First-principles data

Cu2ZnSiSe2Te2 (space group #42)
functional: PBEsol+SOC
remark: doubtful: the gap is so narrow that the bands may be crossed or inverted
computed band gap: 0.08 eV

Bi3SbO7 (space group #2), nitrogen-on-oxygen substitution (NO), on the 2i (0.09, 0.93, 0.27) site
functional: r2SCAN with HSE06 band edges
unpaired electrons (charge +1): 0.00
unpaired electrons (charge 0): 1
unpaired electrons (charge -1): 0.00